Calculations on a sheet of SiP in R3m (1 layer) with HSE06+D3 yield a cleavage energy of 0.2 J/m^2. Calculations on a sheet of CoI3 in R-3 (2 layers) with r²SCAN+rVV10 yield a cleavage energy of 0.3 J/m^2.